DFT results

According to r2SCAN, Sr2CoZnN in P4/mmm has a Zn-site field-gradient asymmetry parameter of 0.00, an abs(CQ) for Zn of 6.64 MHz, a maximum zinc nuclear quadrupole resonance (NQR) frequency of 1.99 MHz, a principal EFG component Vzz at the N site of -2.67 ×10²¹ V/m², a N-site field-gradient asymmetry parameter of 0.00 and an abs(CQ) for N of 1.32 MHz.